Computed values

[r2SCAN+rVV10] Bi₂LaPd₂ (#129): conventional cell volume = 245.1 Å³, number of formula units Z = 2, volume per atom = 24.51 Å³
[PET-OMat-S (machine-learned potential)] Ti3Ir4 (I4/mmm): unit cell volume (14 atoms) = 214.1 Å³
[DFT-PBEsol] AuPt₅ (#123): unit cell volume (6 atoms) = 92.07 Å³
[DFT-r2SCAN] Ru₃Sc₂Zn (#166): conventional cell volume (hexagonal axes, 18 atoms) = 292.3 Å³
[DFT-r2SCAN] Sr8Mn2PtN8 (C2/m): unit-cell volume (Z = 2) = 716.7 Å³, volume per atom = 18.86 Å³
[DFT-r2SCAN] Sc2CoGa2 (Amm2): volume of the unit cell (Z = 2) = 170.5 Å³
[DFT-PBE] AlInN₄Sc₂ (#123): volume of the conventional unit cell (8 atoms) = 90.17 Å³, volume per atom = 11.27 Å³
[DFT-HSE06] Si5C3Ge2 (I-4m2): unit cell volume (Z = 2) = 278.1 Å³
[MACE-MPA-0 (machine-learned potential)] MgO₂S₃Zn₄ (#44): volume of the unit cell = 337.4 Å³, number of atoms in the cell = 20
[DFT-PBEsol] Fe₂NiPd₂Pt₅ (#1): unit cell volume (10 atoms) = 139.1 Å³
[DFT-r2SCAN] Au4Si (I-42m): unit-cell volume = 180.2 Å³, number of atoms in the cell = 10, volume per atom = 18.02 Å³
[PET-OMat-S (machine-learned potential)] Cd₂Mg₂Se₃Te (#8): unit cell volume (16 atoms) = 479.9 Å³
[DFT-PBE] Mg₂Ni₃Sb₃V (#119): cell volume V = 325.3 Å³, number of formula units Z = 2, volume per atom = 18.07 Å³
[rSCAN] zinc blende AgCl: unit-cell volume (Z = 4) = 214.7 Å³
[PET-OMat-S (machine-learned potential)] AlHfRh₂ (#225): conventional cell volume (Z = 4) = 250.5 Å³
[DFT (LDA)] CuRhScSi (#216): unit cell volume (Z = 4) = 218.5 Å³, volume per atom = 13.66 Å³
[Stillinger-Weber (force field)] beta-HgS: unit cell volume (Z = 4) = 201.0 Å³
[r2SCAN+rVV10] MoO₇Si₂ (#4): conventional cell volume = 521.6 Å³, number of formula units Z = 4
[MACE-MPA-0 (machine-learned potential)] PbTeO3 (P21/c): unit-cell volume (20 atoms) = 388.8 Å³, volume per atom = 19.44 Å³
[DFT-HSE06] C₄SiTa₂V (#156): unit-cell volume = 98.25 Å³, number of formula units Z = 1, volume per atom = 12.28 Å³
[DFT-PBEsol] Li2CrSe2 (P-4m2): unit cell volume (Z = 1) = 102.1 Å³, volume per atom = 20.42 Å³
[r2SCAN+D4] BrNbS (#160): unit cell volume (hexagonal axes) = 189.0 Å³, number of atoms in the cell = 9, volume per atom = 21.00 Å³
[DFT-PBEsol] CSi₅ (#119): unit-cell volume (Z = 2) = 196.3 Å³
[DFT-PBEsol] AlMnPt (#194): volume of the unit cell (6 atoms) = 84.39 Å³